Computed values

r²SCAN gives the 193Ir Mössbauer spectrum of Sc8IrPd2 [C2/m] an isomer shift against Ir metal (Ir) of 2.41 mm/s. r²SCAN predicts that iridium-193 Mössbauer spectra of Ir1 Ru1 Y4 [No. 14] has an isomer shift against Ir metal (Ir) of 3.09 mm/s. r²SCAN gives iridium-193 Mössbauer spectra of Au3 Ir1 Sr6 [No. 14] an isomer shift against Ir metal (Ir) of 2.88 mm/s. r²SCAN gives iridium-193 Mössbauer spectra of Al1 Ir1 Ta1 [No. 107] an isomer shift against Ir metal (Ir) of 0.43 mm/s. r²SCAN predicts that iridium-193 Mössbauer spectra of B1 Ir1 Ru2 Y1 [No. 123] has an isomer shift against Ir metal (Ir) of 0.41 mm/s. r²SCAN predicts that the 193Ir Mössbauer spectrum of Zr8Co2IrCu [C222] has an isomer shift against Ir metal (Ir) of 2.78 mm/s. r²SCAN predicts that the 193Ir Mössbauer spectrum of Pb2MgIrO6 [P21/c] has an isomer shift against Ir metal (Ir) of 0.51 mm/s. r²SCAN predicts that iridium-193 Mössbauer spectra of Ir1 Rh2 Sn3 Y3 [No. 189] has an isomer shift against Ir metal (Ir) of 0.26 mm/s.